Calculated properties

r2SCAN predicts that Sn2Au2Pd3 (C2/m, no. 12) has a bulk modulus of 120 GPa. r2SCAN predicts that Ru3Mn (Imm2, no. 44) has a states at the Fermi level of 0.78 per eV per atom.